Simulation summary

WCoGe [P63mc] by r2SCAN (remark: doubtful) → bulk resistivity at room temperature 138.2 micro-ohm cm
YPtSn [P-62m] by r2SCAN → bulk resistivity at room temperature 30.0 micro-ohm cm